DFT results

B(11-20)/cubic HfO2(110) by r2SCAN+rVV10 with HSE06 band edges → hole barrier from B into HfO2 3.49 eV, electron barrier from HfO2 into B 0.11 eV
P42/mnm MgF2(110) on Fm-3m K2S(110) by r2SCAN+rVV10 with HSE06 band edges → hole barrier from MgF2 into K2S -5.06 eV, electron barrier from K2S into MgF2 1.21 eV
KMgF3(100)/SrTiO3(100), lattice match 3 by r2SCAN+rVV10 with HSE06 band edges → hole barrier from KMgF3 into SrTiO3 -2.36 eV, electron barrier from SrTiO3 into KMgF3 4.10 eV
Th2N2Te(102)/SrTiO3(100) by r2SCAN+rVV10 with HSE06 band edges → hole barrier from Th2N2Te into SrTiO3 2.50 eV, electron barrier from SrTiO3 into Th2N2Te 1.22 eV
Ta2O5(100)/cubic HfO2(110) by r2SCAN+rVV10 with HSE06 band edges → hole barrier from Ta2O5 into HfO2 -0.199 eV, electron barrier from HfO2 into Ta2O5 -0.945 eV
Pb2O3(10-1)/cubic CdS(110) by r2SCAN+rVV10 with HSE06 band edges → hole barrier from Pb2O3 into CdS 0.16 eV, electron barrier from CdS into Pb2O3 0.04 eV
MnF2(100)/AgScO2(01-12) by r2SCAN+rVV10 with HSE06 band edges → hole barrier from MnF2 into AgScO2 -0.60 eV, electron barrier from AgScO2 into MnF2 0.69 eV
CoAl2O4(111)/Si2N2O(100) by r2SCAN+rVV10 with HSE06 band edges → hole barrier from CoAl2O4 into Si2N2O 2.35 eV, electron barrier from Si2N2O into CoAl2O4 0.783 eV
Ba3As14(010)/InGaAs2(112) [zincblende (110)] by r2SCAN+rVV10 with HSE06 band edges → hole barrier from Ba3As14 into InGaAs2 -0.94 eV, electron barrier from InGaAs2 into Ba3As14 0.26 eV
LaOF(100)/WSe2(0001), lattice match 2 by r2SCAN+rVV10 with HSE06 band edges → hole barrier from LaOF into WSe2 -0.954 eV, electron barrier from WSe2 into LaOF 4.02 eV
CuGaSe2(110)/MgSiAs2(110) by r2SCAN+rVV10 with HSE06 band edges (remark: this method missed its lab check) → hole barrier from CuGaSe2 into MgSiAs2 0.13 eV, electron barrier from MgSiAs2 into CuGaSe2 -0.27 eV
I41/amd ScVO4(110) on Fm-3m PbS(100) by r2SCAN+rVV10 with HSE06 band edges → hole barrier from ScVO4 into PbS -3.93 eV
AlSb(110)/InNbO4(110) by r2SCAN+rVV10 with HSE06 band edges → hole barrier from AlSb into InNbO4 3.41 eV, electron barrier from InNbO4 into AlSb 0.10 eV
Rb2HgO2(110)/Nb2O5(100) by r2SCAN+rVV10 with HSE06 band edges → hole barrier from Rb2HgO2 into Nb2O5 0.85 eV, electron barrier from Nb2O5 into Rb2HgO2 0.14 eV
P63/mmc GaSe(0001) on Fm-3m SrSe(100) by r2SCAN+rVV10 with HSE06 band edges → hole barrier from GaSe into SrSe -0.42 eV, electron barrier from SrSe into GaSe -1.56 eV
AgAlS2(101)/CuAlSe2(101) by r2SCAN+rVV10 (remark: not checked against measurements) → hole barrier from AgAlS2 into CuAlSe2 -1.16 eV, electron barrier from CuAlSe2 into AgAlS2 -0.16 eV